Simulation summary

crystal; symmetry; method; result
monoclinic BiSe2 (bismuth diselenide); No. 12; r2SCAN+rVV10; "unit cell volume (12 atoms) 335.3 Å³; volume per atom 27.94 Å³"
langasite-type TaFe3Sr3Si2O14; -; HSE06; "cell volume 309.8 Å³; number of formula units Z 1"